First-principles data

LiY2MgRh8 [P-4m2, no. 115] by r²SCAN -> E_f -0.51 eV per atom
Cu2Co2SnS5 [C2, no. 5] by r²SCAN -> E_f -0.47 eV per atom
Zr3Os [I222, no. 23] by r²SCAN -> E_f -0.30 eV per atom
Sr3PbI4F4 [P4mm, no. 99] by HSE06+D3 -> E_f -2.72 eV per atom